First-principles data

Q: What does r2SCAN with HSE06 band edges give for the Sr_{i} defect in orthorhombic distrontium silicide [Pnma, no. 62] (Δμ at the growth limit of lowest defect ΔHf)?
A: The formation energy with Fermi level at valence band top (charge +2) is 1.08 eV, the formation energy with Fermi level at valence band top (charge +1) is 1.87 eV and the formation energy with Fermi level at valence band top (charge 0) is 2.68 eV.

Q: What does r2SCAN+rVV10 with HSE06 band edges give for the O_{i} defect in alpha-vanadia [Pmmn, no. 59] (Δμ at the growth limit of lowest defect ΔHf) (remark: further charges may be stable)?
A: The formation energy with Fermi level at valence band top (charge 0) is 1.85 eV and the formation energy with Fermi level at valence band top (charge -2) is 7.28 eV.

Task: estimate the r2SCAN with HSE06 band edges result for the F_{O} defect in Ga2AuCuO4 [P-6m2, no. 187] (2h (1/3, 2/3, z) site with z = 0.32, growth conditions minimizing the defect formation energy) (remark: further charges may be stable).
Answer: formation energy with Fermi level at valence band top (charge +1) 0.87 eV and formation energy with Fermi level at valence band top (charge 0) 2.31 eV

Task: estimate the r2SCAN with HSE06 band edges result for the O_{P} defect in Sn2Ag3Ge3P6 [I-43m, no. 217] (Δμ at the growth limit of lowest defect ΔHf).
Answer: formation energy with Fermi level at valence band top (charge +1) 2.24 eV, formation energy with Fermi level at valence band top (charge 0) 2.22 eV and formation energy with Fermi level at valence band top (charge -1) 2.24 eV

Q: What does r2SCAN+rVV10 with HSE06 band edges give for the Li_{Hg} defect in ordered Mg0.5Hg0.5SnP2 [I-4, no. 82] (Δμ at the growth limit of lowest defect ΔHf)?
A: The formation energy with Fermi level at valence band top (charge 0) is 0.98 eV and the formation energy with Fermi level at valence band top (charge -1) is 1.01 eV.

Task: estimate the r2SCAN with HSE06 band edges result for the Al_{Si} defect in ZnCaSi2O6 clinopyroxene (Δμ at the growth limit of lowest defect ΔHf).
Answer: formation energy with Fermi level at valence band top (charge +2) 1.05 eV, formation energy with Fermi level at valence band top (charge 0) 1.74 eV and formation energy with Fermi level at valence band top (charge -1) 3.46 eV

Task: estimate the r2SCAN with HSE06 band edges result for the Y_{Mg} defect in alpha-PbO2-type magnesium fluoride (Δμ at the growth limit of lowest defect ΔHf) (remark: further charges may be stable).
Answer: formation energy with Fermi level at valence band top (charge +1) -6.18 eV

Q: What does r2SCAN with HSE06 band edges give for the Sb_{Ge} defect in 4H-germanium (4f (1/3, 2/3, z) with z = 0.16, growth limit where the defect's ΔHf is lowest)?
A: The formation energy with Fermi level at valence band top (charge +1) is 0.47 eV and the formation energy with Fermi level at valence band top (charge 0) is 1.04 eV.

Task: estimate the r2SCAN+rVV10 with HSE06 band edges result for the H_{i} defect in RbSbS2 [P-1, no. 2] (Δμ at the growth limit of lowest defect ΔHf).
Answer: formation energy with Fermi level at valence band top (charge +1) -0.10 eV, formation energy with Fermi level at valence band top (charge 0) 1.77 eV and formation energy with Fermi level at valence band top (charge -1) 3.10 eV

Task: estimate the r2SCAN+rVV10 with HSE06 band edges result for the N_{Se} defect in In2BaSe4 [Fddd, no. 70] (32h site at (0.0, 0.09, 0.25), under the most favorable growth conditions for the defect).
Answer: formation energy with Fermi level at valence band top (charge +1) 4.02 eV, formation energy with Fermi level at valence band top (charge 0) 3.26 eV and formation energy with Fermi level at valence band top (charge -1) 4.12 eV

Q: What does r2SCAN with HSE06 band edges give for Si vacancy in Cu2CdSiSe2S2 [C2] (in the growth that favours it most)?
A: The formation energy with Fermi level at valence band top (charge +1) is 3.43 eV and the formation energy with Fermi level at valence band top (charge -4) is 9.27 eV.

Q: What does r2SCAN with HSE06 band edges give for the As_{In} defect in bixbyite indium sesquioxide [Ia-3, no. 206] (8a site at x = 0, y = 0, z = 0, growth conditions giving the lowest defect formation energy) (remark: further charges may be stable)?
A: The formation energy with Fermi level at valence band top (charge +2) is -3.92 eV.